Computed values

Crystal; Space group; Functional; Result
rhombohedral BaSrO₂; R3̄m; the RPA on formation and cohesion (on r2SCAN's orbitals); "RPA atomization energy per atom 4.96 eV atom⁻¹; RPA energy of formation ΔE_f -2.90 eV atom⁻¹"
dolomite-type SrSn(BO₃)₂; -; the RPA on formation and cohesion (on r2SCAN's orbitals); RPA atomization energy per atom 5.75 eV atom⁻¹